Computed values

- Al1 Co1 Mn2 (space group F$\bar{4}$3m, cubic): r2SCAN phonon free energy F$_{ph}$(50 K) 44 meV per atom, phonon free energy F$_{ph}$(100 K) 43 meV per atom, phonon free energy F$_{ph}$(200 K) 32 meV per atom, phonon free energy F$_{ph}$(298 K) 11 meV per atom, phonon free energy F$_{ph}$(600 K) -94 meV per atom, phonon free energy F$_{ph}$(1000 K) -291 meV per atom
- Cu2 Ge1 S3 Te1 Zn1 (space group Cm, monoclinic): r2SCAN+rVV10 lattice contribution to the thermal conductivity at 300 K, maximized over direction (Boltzmann equation, r2SCAN functional) 7.92 W/m-K
- Ba2Ag2In (space group C2/m): r2SCAN unscreened Drude plasma frequency ħω_p 2.51 eV, minimum unscreened plasma energy over polarizations 1.87 eV, lowest plasmon energy 7.51 eV, plasmonic quality factor −ε$_1$/ε$_2$ at 633 nm 0.33, fraction of incident sunlight absorbed by an opaque specimen 42 %, fraction of daylight transmitted by a 10-nm-thick film 34 %
- MgMn6O12 (space group Cc): r2SCAN+U CBM effective mass 10.00 mₑ
- Li3 O4 Ru1 (space group P2/c, monoclinic): r2SCAN bulk-to-shear modulus ratio 1.54, longitudinal speed of sound 6.54 km s⁻¹, v$_t$ 3.86 km s⁻¹, average acoustic velocity 4.27 km s⁻¹, Debye temperature 615 K, κ$_{min}$ 1.9 W/m-K
- F10 Np1 Rb4 (space group I4/m, tetragonal): r2SCAN+U Rb 4p electron count per atom (filled states) 6.0, centroid of the occupied Rb 4p PDOS (E$_F$ = 0) -7.70 eV, Np 6d electron count per atom (filled states) 1.3, centroid of the occupied Np 6d PDOS (E$_F$ = 0) -4.38 eV, centroid of the occupied Np 5f PDOS (E$_F$ = 0) -2.40 eV
- In2GaAlAs4 (space group Amm2): PBEsol softest optical mode frequency at q = 0 (negative if unstable) 42.28 cm^-1, average κ$_L$ at 300 K 16.40 W/m-K, lattice thermal conductivity (κ$_{xx}$ + κ$_{yy}$ + κ$_{zz}$)/3 at 300 K with one isotope per element 16.45 W/m-K
- Nb4WGe3 (space group I4/mcm): r2SCAN bulk modulus 205 GPa